| formula | space group | method | plasma energy [eV] | root-mean-square Fermi velocity [×10⁵ m/s] | ρ·λ [×10⁻¹⁶ Ω m²] | minimum plasma frequency [eV] | maximum plasma frequency [eV] | ρλ along the most favorable axis [×10⁻¹⁶ Ω m²] |
|---|---|---|---|---|---|---|---|---|
| BaAg2SbAs | P4/nmm, No. 129 | r2SCAN+rVV10 | 4.11 | 6.29 | 20.3 | 2.14 | 4.79 | 15.1 |
| LaCoGa | P21/c, No. 14 | DFT-r2SCAN | 2.05 | 2.29 | 28.8 | 1.81 | 2.40 | 21.3 |
| Pt2CuZn6 | C2/m | DFT-r2SCAN | 6.36 | 9.02 | 11.6 | 5.90 | 6.95 | 9.88 |
| Ca4Zn3Al | R-3m, No. 166 | DFT-r2SCAN | 5.63 | 7.01 | 11.4 | 5.59 | 5.64 | 11.4 |